- Cs3Li2PuCl9 (P-3m1): r2SCAN+U net magnetic moment 0.27 μB/atom
- CdHg<sub>4</sub>As<sub>2</sub>I<sub>4</sub> (No. 4): r2SCAN+rVV10 shifted to the HSE06 gap refractive index at long wavelengths 2.61, electronic permittivity 6.79, refractive index at 589 nm 2.96, birefringence at long wavelengths 0.071, birefringence at 589 nm 0.112, onset of direct absorption at 1 per μm 1.87 eV
- Nb<sub>2</sub>Ti<sub>2</sub>BaO<sub>6</sub> (No. 123): r2SCAN+U states at the Fermi level 0.16 per eV per atom
- CaMnGe2O7 (C2): r2SCAN+U magnetisation 0.27 T
- GaZnRu<sub>2</sub>Sc<sub>4</sub> (No. 166): r2SCAN wavelength (dip in reflectance) 690 nm, reflectance (dip in reflectance) 37 %
- TaIr<sub>3</sub>(110) (Pm-3m) contact on ScAl<sub>3</sub>N<sub>4</sub>(010) (Cm) [wurtzite (11-20)]: r2SCAN+rVV10 with HSE06 band edges (remark: this method failed a lab check: a barrier's change between two metals on one substrate) electron barrier 2.52 eV, hole barrier 2.52 eV
- ZrRu(110) (Pm-3m)/CeO<sub>2</sub>(110) (Fm-3m) interface: r2SCAN+rVV10 shortest distance across 2.13 Å, interface dipole 1.07 eV
- YSc2ZrS4 (P2/m): r2SCAN mean Bader charge (Y) 1.73 e, mean Bader charge (Sc) 1.63 e, mean Bader charge (Zr) 1.61 e, mean Bader charge (S) -1.65 e
- SnY<sub>2</sub>Cl<sub>8</sub> (No. 12): r2SCAN+rVV10 electron mass (along b) 1.1 m_e, electron mass (at 31° from c) 1.6 m_e, electron mass (at 12° from [10−1]) 2.2 m_e
- Al<sub>2</sub>Rb<sub>4</sub>S<sub>5</sub> (No. 33): r2SCAN+rVV10 and r2SCAN strongest infrared line 472 cm-1, strongest infrared line's intensity 906 km/mol, total infrared intensity 2948 km/mol, highest polar longitudinal frequency 519 cm-1
- In<sub>2</sub>CuAg<sub>2</sub> (No. 139): LDA (remark: doubtful: it includes the strain energy of another functional's geometry) formation energy 0.09 eV/atom
- ZrMoAl (Amm2): r2SCAN electrons per atom (filled shells, Zr 4d) 3.0, band centre from the Fermi level (filled shells, Zr 4d) -1.69 eV, electrons per atom (filled shells, Mo 4d) 5.4, band centre from the Fermi level (filled shells, Mo 4d) -2.14 eV, electrons per atom (filled shells, Al 3p) 2.3, band centre from the Fermi level (filled shells, Al 3p) -2.98 eV
- MoCa<sub>2</sub>O<sub>5</sub> (No. 5), holes: r2SCAN with spin–orbit coupling highest power factor over relaxation time (300 K) 15 ×10¹⁰ W/(m K² s), highest power factor over relaxation time (600 K) 29 ×10¹⁰ W/(m K² s), highest power factor over relaxation time (900 K) 33 ×10¹⁰ W/(m K² s)
- Sc2AlIn (Fm-3m): AM05 formation energy -0.44 eV/atom
- In<sub>2</sub>Zn<sub>2</sub>Ca (No. 139): r2SCAN bulk modulus 56 GPa
- Sn<sub>2</sub>IrCoNb<sub>2</sub> (No. 6): r2SCAN gap slope with pressure 1.5 meV/GPa, theoretical gap slope with log volume -0.27 eV, theoretical least direct gap slope with log volume -0.27 eV, hydrostatic bulk modulus 176 GPa
- InCuLa<sub>2</sub>S<sub>5</sub> (No. 62): r2SCAN hole mass (along b) 0.95 m_e, hole mass (along c) 4.9 m_e, hole mass (along a) 10 m_e
- AgPd<sub>2</sub>Sb (No. 225): GAM lowest optical phonon at the zone centre (negative if imaginary) 121.5 cm⁻¹
- VZrAs (No. 139): r2SCAN (remark: The state that began with all its spins parallel has lost its moments, and lies 34 meV per spin above this order in r2SCAN, which is far less than parallel spins do in the model. So its spins don't follow the model, and none of these values can be relied on) Neel temperature 691 K, mean field temperature 1120 K, magnon bandwidth 633 meV, fastest magnon speed 160 km/s
- K<sub>8</sub>SrCaW<sub>4</sub>ReO<sub>24</sub>As (No. 1): G0W0 from r2SCAN least direct gap by G0W0 from r2SCAN 6.13 eV, excess of the least direct gap over the band gap by G0W0 from r2SCAN 0.00 eV
- bodieite (Bi<sub>2</sub>SO<sub>10</sub>Te<sub>2</sub>), holes: r2SCAN with spin–orbit coupling (remark: The holes are so heavy that they may hop rather than move in bands, which the calculation assumes) Seebeck coefficient at 600 K (doping 1e+18 per cm³) 808 μV/K, Seebeck coefficient at 600 K (doping 1e+19 per cm³) 610 μV/K, Seebeck coefficient at 600 K (doping 1e+20 per cm³) 412 μV/K, Seebeck coefficient at 600 K (doping 1e+21 per cm³) 222 μV/K
- SnRuLa<sub>3</sub> (No. 6): r2SCAN magnetisation 0.035 T, spin polarisation at Fermi level -1 %
- Ca2Mo3O8 (P63mc), at 300 K: r2SCAN+U lattice thermal conductivity 6.7 W/(m K), isotopically pure lattice thermal conductivity 6.8 W/(m K), lattice thermal conductivity in 100 nm grains 4.3 W/(m K), lattice thermal diffusivity 2.9 mm²/s, isochoric heat capacity 2.31 MJ/(m³ K), heat capacity weighted anharmonic linewidth percent of frequency 1.6
- orthorhombic magnesium silicon nitride (No. 33), magnesium monovacancy: HSE06 (remark: further charges may be stable) transition level above valence band (-1/-2) 1.71 eV, transition level below conduction band (-1/-2) 3.82 eV